LaLuCu2O5 (Cm), +1.2% uniaxial strain along [010] by PBEsol+DMFT => γ$_{el}$ 11.664 mJ/(mol K²)
CoNi$_{2}$In$_{3}$ (P$\bar{3}$m1) by PBEsol+DMFT => γ$_{el}$ 17.322 mJ/(mol K²)
Ta$_{2}$CrCo$_{3}$ (R$\bar{3}$m) by PBEsol+DMFT => γ$_{el}$ 22.440 mJ/(mol K²)
MoC (molybdenum monocarbide) (Cmcm), at 12 GPa by PBEsol+DMFT => γ$_{el}$ 2.464 mJ/(mol K²); vs experiment: MoC (phase not stated) at ambient pressure: Sommerfeld coefficient = 4.4 mJ/(mol K²) (nearly stoichiometric, composition closest to 1:1)
W$_{2}$MoPt (P4/mmm) by PBEsol+DMFT => γ$_{el}$ 7.748 mJ/(mol K²)
YNiBi (P6$_{3}$/mmc) by PBEsol+DMFT => γ$_{el}$ 3.102 mJ/(mol K²)
Cr3Si-type Mo$_{3}$Pt, at 20 GPa by PBEsol+DMFT => γ$_{el}$ 10.176 mJ/(mol K²)
Hf$_{2}$Ir$_{2}$CoNiAl$_{2}$ (P$\bar{4}$m2), -1% [100] uniaxial strain by PBEsol+DMFT => γ$_{el}$ 22.144 mJ/(mol K²)
LaRhGeO (P4/nmm) by PBEsol+DMFT => γ$_{el}$ 3.276 mJ/(mol K²)
RhCo$_{6}$ (C2/m) by PBEsol+DMFT => γ$_{el}$ 79.31 mJ/(mol K²)
ordered W$_{0.8}$Mo$_{0.2}$Si$_{2}$ (C2/m), (001) surface plane, 14.8 Å thick film by PBEsol+DMFT => γ$_{el}$ 2.808 mJ/(mol K²)
HfV$_{3}$S$_{3}$Se$_{5}$ (Pm), in the unit cell of HfPt$_{3}$S$_{3}$Se$_{5}$ by PBEsol+DMFT => γ$_{el}$ 108.19 mJ/(mol K²)
Mn$_{2}$B$_{2}$Si (Cmmm) by PBEsol+DMFT => γ$_{el}$ 9.985 mJ/(mol K²)
Ti$_{3}$Te$_{2}$Se (R32), in the unit cell of Zr$_{3}$Te$_{2}$Se by PBEsol+DMFT => γ$_{el}$ 3.546 mJ/(mol K²)
HfNbN$_{2}$ (Pmm2) by PBEsol+DMFT => γ$_{el}$ 5.820 mJ/(mol K²)
Ni$_{6}$CuCo (P4/mmm) by PBEsol+DMFT => γ$_{el}$ 193.20 mJ/(mol K²)
TaNb2SiC4 (P3m1), at 4.5 GPa by PBEsol+DMFT => γ$_{el}$ 8.696 mJ/(mol K²)
MoRuFe$_{2}$ (P4/mmm) by PBEsol+DMFT (remark: not the ground state) => γ$_{el}$ 20.284 mJ/(mol K²)
Pd$_{6}$NiBi (P4/mmm), -1% [001] uniaxial strain by PBEsol+DMFT => γ$_{el}$ 26.976 mJ/(mol K²)
Co$_{2}$Pt$_{2}$Cu (Imm2) by PBEsol+DMFT => γ$_{el}$ 83.10 mJ/(mol K²)
AlB2-type vanadium diboride (VB2) by PBEsol+DMFT => γ$_{el}$ 3.546 mJ/(mol K²); vs experiment: Sommerfeld coefficient = 4.74 mJ/(mol K²)
Sr2RuGa (R3m), at 4.5 GPa by PBEsol+DMFT => γ$_{el}$ 10.288 mJ/(mol K²)
LaCo2Pt2Si (Cmmm) by PBEsol+DMFT => γ$_{el}$ 42.528 mJ/(mol K²)
L12 VIr$_{3}$ by PBEsol+DMFT => γ$_{el}$ 5.340 mJ/(mol K²)